First-principles data

Crystal & Theory & Remark & Result \\
\hline
amorphous PScO$_{4}$ gate dielectric on GaN & r2SCAN with hybrid band edges & a learned potential made the glass & valence-edge offset (barrier for holes from the semiconductor into the insulator) 1.622 eV \\
Co$_{3}$Mo/amorphous ZrO$_{2}$ interface & r2SCAN with HSE06 band edges & a learned potential made the glass; doubtful & p-type Schottky barrier 3.616 eV \\